| Compound | Symmetry | Theory | Excitonic binding energy E_B from the Mott–Wannier model [eV] | Exciton radius in the hydrogenic Wannier-Mott model [angstrom] |
|---|---|---|---|---|
| Al2CF2 | P-3m1 | the Wannier-Mott model (on r2SCAN's masses and permittivity) | 0.312 | 6.8 |
| GaLi2S4Tl | I-4 | the Wannier-Mott model (on r2SCAN's masses and permittivity) | 0.116 | 11.9 |
| Cl2Ge2S | Cmcm | the Wannier-Mott model (on r2SCAN's masses and permittivity) | 0.080 | 16.7 |
| CaSnN2 | R-3m | the Wannier-Mott model (on r2SCAN's masses and permittivity) | 0.046 | 23.8 |